Computed values

CaMn6O12 (P-1) by r2SCAN+U => unit cell volume 258.8 Å³, number of atoms in the cell 19, volume per atom 13.62 Å³
Cd7Fe23O40 (P1) by r2SCAN+U => unit cell volume (70 atoms) 811.3 Å³
FeTi(BO3)2 (R-3, #148) by r2SCAN+U => unit cell volume (hexagonal axes, Z = 3) 278.4 Å³
Li2PtAl (F-43m, #216) by PBEsol => unit cell volume (Z = 4) 215.4 Å³
LiSr2CuAs2 (P-6m2) by r2SCAN+rVV10 => unit cell volume (6 atoms) 135.5 Å³
Rb2LiAsF6 (Fm-3m) by rVV10 => unit cell volume 592.4 Å³, number of atoms in the cell 40
Hg3Zn5S6Te2 (P3m1, #156) by MACE-MPA-0 (machine-learned potential) => unit cell volume 399.9 Å³, number of formula units Z 1
ZrTiN2 (R3m, #160) by PBE => unit cell volume (hexagonal axes, 12 atoms) 164.9 Å³, volume per atom 13.74 Å³
PbMg4SeTe4 (I4/mmm, #139) by PET-MAD-S 1.6 (machine-learned potential) => unit cell volume (20 atoms) 540.3 Å³
CuGaTeSe (I2_12_12_1, #24) by r2SCAN => unit cell volume 392.3 Å³, number of formula units Z 4
Mn4Fe2Pd2CoNi3 (I4mm, #107) by r2SCAN => unit cell volume (Z = 2) 309.6 Å³
Pd4CoNi3Ge4 (I-42m, #121) by SevenNet-l3i5 (machine-learned potential) => unit cell volume 333.5 Å³, number of atoms in the cell 24, volume per atom 13.90 Å³
ReNBr (Pmmn) by r2SCAN+rVV10 => unit cell volume (Z = 2) 104.3 Å³
CaMg5Zn2 (Immm, #71) by PBEsol => unit cell volume 350.0 Å³, number of atoms in the cell 16
Ag2GaBS4 (I-4) by LDA => unit cell volume (Z = 2) 285.2 Å³
BaTlO6I (P312, #149) by SevenNet-0+D3(BJ) (machine-learned potential) => unit cell volume (9 atoms) 151.6 Å³
K2LiFeCl6 (Fm-3m, #225) by r2SCAN+U => unit cell volume 954.4 Å³, number of formula units Z 4, volume per atom 23.86 Å³
Ir4Si9 (I4/m) by r2SCAN => unit cell volume (Z = 6) 1196 Å³
CaIn6Sn2 (P-3m1) by r2SCAN => unit cell volume 240.6 Å³, number of formula units Z 1
MgO (P4/mmm) by rev-vdW-DF2 => unit cell volume 32.14 Å³, number of atoms in the cell 2
Nb3Ge2 (P6_3/mcm, #193) by r2SCAN => unit cell volume (50 atoms) 839.0 Å³
ZnAt2 (C2/c) by PET-MAD-S 1.6+D3(BJ) (machine-learned potential) => unit cell volume (12 atoms) 470.4 Å³
MgAl2GeAs4 (I-42m) by r2SCAN+rVV10 => unit cell volume 376.2 Å³, number of atoms in the cell 16
TiSe (P-6m2) by PBEsol => unit cell volume 32.99 Å³, number of formula units Z 1, volume per atom 16.49 Å³